{"formula": "BiSbSe₃", "sg": "Pnma", "xc": "r2SCAN+rVV10", "vibrational free energy (50 K) [meV/atom]": 18, "vibrational free energy (100 K) [meV/atom]": 11, "vibrational free energy (200 K) [meV/atom]": -19, "vibrational free energy (298 K) [meV/atom]": -60, "vibrational free energy (600 K) [meV/atom]": -230, "vibrational free energy (1000 K) [meV/atom]": -517}
{"formula": "CoP", "sg": "Pnma", "xc": "DFT-r2SCAN", "vibrational free energy (50 K) [meV/atom]": 51, "vibrational free energy (100 K) [meV/atom]": 50, "vibrational free energy (200 K) [meV/atom]": 40, "vibrational free energy (298 K) [meV/atom]": 22, "vibrational free energy (600 K) [meV/atom]": -73, "vibrational free energy (1000 K) [meV/atom]": -257}
{"formula": "Sr2V2O7", "sg": "C2/m", "xc": "DFT-r2SCAN", "vibrational free energy (50 K) [meV/atom]": 67, "vibrational free energy (100 K) [meV/atom]": 65, "vibrational free energy (200 K) [meV/atom]": 52, "vibrational free energy (298 K) [meV/atom]": 32, "vibrational free energy (600 K) [meV/atom]": -65, "vibrational free energy (1000 K) [meV/atom]": -248}
{"formula": "half-Heusler DyPtBi", "xc": "DFT-r2SCAN", "vibrational free energy (50 K) [meV/atom]": 18, "vibrational free energy (100 K) [meV/atom]": 11, "vibrational free energy (200 K) [meV/atom]": -18, "vibrational free energy (298 K) [meV/atom]": -58, "vibrational free energy (600 K) [meV/atom]": -227, "vibrational free energy (1000 K) [meV/atom]": -510}
{"formula": "VF2", "sg": "P42/mnm", "xc": "r2SCAN+U", "vibrational free energy (50 K) [meV/atom]": 54, "vibrational free energy (100 K) [meV/atom]": 52, "vibrational free energy (200 K) [meV/atom]": 42, "vibrational free energy (298 K) [meV/atom]": 23, "vibrational free energy (600 K) [meV/atom]": -74, "vibrational free energy (1000 K) [meV/atom]": -259}
{"formula": "SrO₃", "sg": "Aea2", "xc": "DFT-r2SCAN", "vibrational free energy (50 K) [meV/atom]": 61, "vibrational free energy (100 K) [meV/atom]": 58, "vibrational free energy (200 K) [meV/atom]": 45, "vibrational free energy (298 K) [meV/atom]": 24, "vibrational free energy (600 K) [meV/atom]": -78, "vibrational free energy (1000 K) [meV/atom]": -269}
{"formula": "Mn₃PtO₈", "sg": "R3̄m", "xc": "r2SCAN+U+rVV10", "vibrational free energy (50 K) [meV/atom]": 80, "vibrational free energy (100 K) [meV/atom]": 79, "vibrational free energy (200 K) [meV/atom]": 74, "vibrational free energy (298 K) [meV/atom]": 62, "vibrational free energy (1000 K) [meV/atom]": -152}
{"formula": "IOF₃", "sg": "P2₁2₁2₁", "xc": "r2SCAN+rVV10", "vibrational free energy (50 K) [meV/atom]": 54, "vibrational free energy (100 K) [meV/atom]": 51, "vibrational free energy (200 K) [meV/atom]": 36, "vibrational free energy (298 K) [meV/atom]": 12, "vibrational free energy (600 K) [meV/atom]": -98, "vibrational free energy (1000 K) [meV/atom]": -301}
{"formula": "ScAlV₂O₆", "sg": "P1", "xc": "r2SCAN+U", "vibrational free energy (50 K) [meV/atom]": 75, "vibrational free energy (100 K) [meV/atom]": 74, "vibrational free energy (200 K) [meV/atom]": 69, "vibrational free energy (298 K) [meV/atom]": 58, "vibrational free energy (600 K) [meV/atom]": -13, "vibrational free energy (1000 K) [meV/atom]": -160}
{"formula": "Ag₂AlF₅", "sg": "Immm", "xc": "DFT-r2SCAN", "vibrational free energy (50 K) [meV/atom]": 49, "vibrational free energy (100 K) [meV/atom]": 46, "vibrational free energy (200 K) [meV/atom]": 31, "vibrational free energy (298 K) [meV/atom]": 6, "vibrational free energy (600 K) [meV/atom]": -107, "vibrational free energy (1000 K) [meV/atom]": -315}
{"formula": "KAu₂O₄", "sg": "I4₁/a", "xc": "DFT-r2SCAN", "vibrational free energy (50 K) [meV/atom]": 58, "vibrational free energy (100 K) [meV/atom]": 55, "vibrational free energy (200 K) [meV/atom]": 41, "vibrational free energy (298 K) [meV/atom]": 20, "vibrational free energy (600 K) [meV/atom]": -84, "vibrational free energy (1000 K) [meV/atom]": -278}
{"formula": "GdRuO₄", "sg": "C2/c", "xc": "DFT-r2SCAN", "vibrational free energy (50 K) [meV/atom]": 65, "vibrational free energy (100 K) [meV/atom]": 64, "vibrational free energy (200 K) [meV/atom]": 55, "vibrational free energy (298 K) [meV/atom]": 38, "vibrational free energy (600 K) [meV/atom]": -49, "vibrational free energy (1000 K) [meV/atom]": -220}
{"formula": "C₂H₆N₄O₄PRb", "sg": "Fdd2", "xc": "r2SCAN+rVV10", "vibrational free energy (50 K) [meV/atom]": 184, "vibrational free energy (100 K) [meV/atom]": 182, "vibrational free energy (200 K) [meV/atom]": 175, "vibrational free energy (298 K) [meV/atom]": 164, "vibrational free energy (600 K) [meV/atom]": 106, "vibrational free energy (1000 K) [meV/atom]": -11}
{"formula": "Mg₁₄CoVO₁₆", "sg": "P4/mmm", "xc": "r2SCAN+U", "vibrational free energy (50 K) [meV/atom]": 73, "vibrational free energy (100 K) [meV/atom]": 72, "vibrational free energy (200 K) [meV/atom]": 68, "vibrational free energy (298 K) [meV/atom]": 57, "vibrational free energy (600 K) [meV/atom]": -13, "vibrational free energy (1000 K) [meV/atom]": -160}
{"formula": "TiMnIrGe", "sg": "F4̄3m", "xc": "DFT-r2SCAN", "vibrational free energy (50 K) [meV/atom]": 39, "vibrational free energy (100 K) [meV/atom]": 37, "vibrational free energy (200 K) [meV/atom]": 23, "vibrational free energy (298 K) [meV/atom]": -1, "vibrational free energy (600 K) [meV/atom]": -115, "vibrational free energy (1000 K) [meV/atom]": -326}
{"formula": "CuS₃O₉", "sg": "Cc", "xc": "DFT-r2SCAN", "vibrational free energy (50 K) [meV/atom]": 90, "vibrational free energy (100 K) [meV/atom]": 88, "vibrational free energy (200 K) [meV/atom]": 76, "vibrational free energy (298 K) [meV/atom]": 58, "vibrational free energy (600 K) [meV/atom]": -29, "vibrational free energy (1000 K) [meV/atom]": -195}